Simulation summary

compound & space group & method & total spin moment per formula unit [μB] \\
\hline
Bi2TeSe & P3m1 & r2SCAN+rVV10 & 0.00 \\